DFT results

Q: What does r²SCAN+rVV10 give for Ba3LuSb3 (C2/c)?
A: The conventional cell volume (28 atoms) is 1060 Å³.

Task: estimate the GGA-PBEsol result for tetragonal PbGe3 (P-4m2).
Answer: unit cell volume (4 atoms) 107.9 Å³ and volume per atom 26.98 Å³

Task: estimate the PET-MAD-S 1.6 (machine-learned potential) result for tetragonal La2RhAuC (P4/mmm).
Answer: volume of the unit cell 110.4 Å³, number of atoms in the cell 5 and volume per atom 22.07 Å³

Q: What does r²SCAN give for orthorhombic Ti5Cu (Cmmm)?
A: The unit-cell volume (12 atoms) is 196.1 Å³.